Computed values

GGA-PBEsol predicts that Pt3Pd4Ge4 [P3m1, trigonal] has a unit-cell volume of 178.1 Å³ and a number of atoms in the cell of 11. GGA-PBE gives sodium lutetium sulfide (NaLuS2) [R-3m, rhombohedral] a unit-cell volume (hexagonal axes, 12 atoms) of 265.6 Å³.